First-principles data

Compound; Symmetry; Functional; Remark; Result
Zn2STe; P3m1; PET-OMAD-S (machine-learned potential); -; "conventional cell volume 93.99 Å³; number of formula units Z 1"
ZnGa2S2Se2; No. 35; PBE; -; "conventional cell volume 324.8 Å³; number of atoms in the cell 14; volume per atom 23.20 Å³"
Cs3Tl2GaO6; C2/m; HSE06; -; "conventional cell volume 404.8 Å³; number of atoms in the cell 24"
AlSn15O32; No. 69; B3LYP; -; conventional cell volume (Z = 4) 2339 Å³
GaSbO4 (gallium antimonate); No. 14; r2SCAN; -; conventional cell volume (12 atoms) 129.8 Å³
Cu7AgP16; No. 1; r2SCAN; -; "conventional cell volume 391.7 Å³; number of atoms in the cell 24; volume per atom 16.32 Å³"
Hf3C2; No. 194; PBEsol; -; "conventional cell volume 148.5 Å³; number of atoms in the cell 10"
Pb4SnSeS4; No. 44; PET-MAD-S 1.6 (machine-learned potential); -; "conventional cell volume 538.8 Å³; number of formula units Z 2"
Pd8Cu2In; C2/m; r2SCAN; -; "conventional cell volume 324.1 Å³; number of formula units Z 2"
LiMgPtSn; No. 216; r2SCAN; -; conventional cell volume (Z = 4) 266.9 Å³
LiPF6; Fm-3m; PBEsol; -; conventional cell volume (32 atoms) 392.3 Å³
Li3Hg; No. 225; PET-OMat-S (machine-learned potential); -; "conventional cell volume 278.2 Å³; number of atoms in the cell 16"
Pd5AuCu8; No. 38; r2SCAN; -; conventional cell volume (Z = 2) 368.9 Å³
MoW6Al; No. 123; EAM (force field); -; "conventional cell volume 129.9 Å³; number of atoms in the cell 8"
TaV2CN2; No. 156; PET-MAD-S 1.6 (machine-learned potential); -; "conventional cell volume 57.08 Å³; number of atoms in the cell 6"
HfPdAgIn; F-43m; r2SCAN; -; "conventional cell volume 290.8 Å³; number of atoms in the cell 16"
PbAs2S2Te2; No. 166; PBE+rVV10L; -; conventional cell volume (hexagonal axes, 21 atoms) 543.0 Å³
Cr2NiCu; No. 123; PBEsol; -; conventional cell volume (Z = 1) 44.54 Å³
Ti4C3O; Cmmm; GFN1-xTB (tight binding); -; "conventional cell volume 156.9 Å³; number of formula units Z 2; volume per atom 9.808 Å³"
SrGePN3; No. 82; r2SCAN; -; "conventional cell volume 804.0 Å³; number of formula units Z 8"
Ca2Ag3Ga; No. 166; PET-OMat-S (machine-learned potential); -; "conventional cell volume (hexagonal axes) 397.7 Å³; number of atoms in the cell 18"
In4TeSeS2; No. 156; rVV10; -; "conventional cell volume 243.3 Å³; number of formula units Z 1"
SrIr2SnSb; P4/nmm; PBEsol; -; "conventional cell volume 215.4 Å³; number of atoms in the cell 10; volume per atom 21.54 Å³"
TiIr2; No. 65; HSE06; -; "conventional cell volume (12 atoms) 172.1 Å³; volume per atom 14.34 Å³"
Cs3AuSeS; No. 161; r2SCAN; -; "conventional cell volume (hexagonal axes, Z = 6) 1536 Å³; volume per atom 42.68 Å³"
SrCa3Au2Sb2; No. 115; PBEsol; -; "conventional cell volume 210.7 Å³; number of atoms in the cell 8"
Ta4W5; No. 139; rev-vdW-DF2; -; "conventional cell volume 300.0 Å³; number of atoms in the cell 18"
Mn3AlI7; No. 148; r2SCAN+U+rVV10; -; "conventional cell volume (hexagonal axes, 66 atoms) 2462 Å³; volume per atom 37.31 Å³"
rhombohedral potassium iodate; -; revPBE+D3; -; "conventional cell volume (hexagonal axes) 271.9 Å³; number of atoms in the cell 15; volume per atom 18.13 Å³"
BaCoO3 (barium cobaltite); No. 63; PBEsol; doubtful; "conventional cell volume (Z = 4) 287.2 Å³; volume per atom 14.36 Å³"
Mg2La3Ga; No. 65; r2SCAN; -; "conventional cell volume 357.4 Å³; number of atoms in the cell 12; volume per atom 29.78 Å³"
ZrV2IrSi4; No. 6; PET-OMat-S (machine-learned potential); -; conventional cell volume (Z = 1) 116.4 Å³